According to r²SCAN with HSE06 band edges, Sr on c-BN(001) (remark: this method failed its lab check) has a Schottky barrier height for electrons of 1.52 eV and a Schottky barrier height for holes of 4.26 eV.
At the r²SCAN with HSE06 band edges level, a V3Si/Si(111) Schottky contact, with Te segregation (remark: this method failed its lab check) shows a Schottky barrier height for electrons of 0.21 eV and a Schottky barrier height for holes of 0.91 eV.
At the r²SCAN+rVV10 with HSE06 band edges level, the P42/mnm TaO2(100)/R-3m RbHoS2(10-14) contact (remark: this method failed a lab check: a barrier's change between two metals on one substrate; 4f levels left out) shows a Schottky barrier height for electrons of 1.10 eV and a Schottky barrier height for holes of 2.05 eV.
According to r²SCAN with HSE06 band edges, a NiSb2/4H-SiC(0001) Schottky contact (remark: this method failed its lab check) has a Schottky barrier height for electrons of 1.30 eV and a Schottky barrier height for holes of 1.83 eV.
According to r²SCAN+rVV10 with HSE06 band edges, Pmmn Cu3Ge(001) on Fm-3m MgO(100) (remark: this method failed a lab check: a barrier's change between two metals on one substrate) has a Schottky barrier height for electrons of 3.68 eV and a Schottky barrier height for holes of 3.01 eV.
According to r²SCAN+rVV10 with HSE06 band edges, ML MoSe2 on a Ti2CCl2 electrode (remark: this method failed a lab check: a barrier's change between two contacts, against spectra) has a Schottky barrier height for electrons of 0.914 eV and a Schottky barrier height for holes of 0.891 eV.
According to r²SCAN+rVV10 with HSE06 band edges, the P63/mcm Y5Ge3(0001)/P-3m1 Ge2Sb2Te5(0001) contact (remark: this method failed a lab check: a barrier's change between two metals on one substrate) has a Schottky barrier height for electrons of 0.28 eV and a Schottky barrier height for holes of 0.05 eV.
At the r²SCAN+rVV10 with HSE06 band edges level, P-6m2 WC(10-11) on Fm-3m Li3Sb(110), fit 2 (remark: this method failed a lab check: a barrier's change between two metals on one substrate) shows a Schottky barrier height for electrons of 0.538 eV and a Schottky barrier height for holes of 0.490 eV.
According to r²SCAN+rVV10 with HSE06 band edges, the P63/mmc C(0001)/Fm-3m Rb2S(110) contact, fit 3 (remark: this method failed a lab check: a barrier's change between two metals on one substrate) has a Schottky barrier height for electrons of 2.22 eV and a Schottky barrier height for holes of 0.739 eV.
According to r²SCAN with HSE06 band edges, a NbC/H-terminated diamond(001) Schottky contact (remark: this method failed its lab check) has a Schottky barrier height for electrons of 4.64 eV and a Schottky barrier height for holes of 0.65 eV.
According to r²SCAN+rVV10 with HSE06 band edges, the Pm-3m ScAl3(100)/C2/c LaNbO4(010) contact (remark: this method failed a lab check: a barrier's change between two metals on one substrate) has a Schottky barrier height for electrons of 0.531 eV and a Schottky barrier height for holes of 4.73 eV.
At the r²SCAN+rVV10 with HSE06 band edges level, the Fd-3m HfMo2(100)/I4/mmm Na3PaF8(001) contact (remark: this method failed a lab check: a barrier's change between two metals on one substrate) shows a Schottky barrier height for electrons of 0.20 eV and a Schottky barrier height for holes of 6.11 eV.
At the hybrid DFT (HSE06) level, the TiSi(001)/Si(111) contact (remark: an idealized interface; the same calculation in r2SCAN failed its lab check) shows a Schottky barrier height for electrons of 0.35 eV and a hole barrier height of 0.80 eV.
According to r²SCAN with hybrid band edges, amorphous Ta0.6Ti0.4O2.3 on monolayer MoTe2 (remark: a learned potential made the glass; this method failed its lab check) has a CBO (insulator relative to the semiconductor) of 0.236 eV and a VBO (semiconductor relative to the insulator) of 3.693 eV.
According to r²SCAN with HSE06 band edges, a ReO3/Si(110) Schottky contact (remark: this method failed its lab check) has a Schottky barrier height for electrons of 0.53 eV and a Schottky barrier height for holes of 0.59 eV.
According to r²SCAN+rVV10 with HSE06 band edges, the Fm-3m ScB12(110)/Fm-3m MgO(100) contact (remark: this method failed a lab check: a barrier's change between two metals on one substrate) has a Schottky barrier height for electrons of 1.65 eV and a Schottky barrier height for holes of 5.04 eV.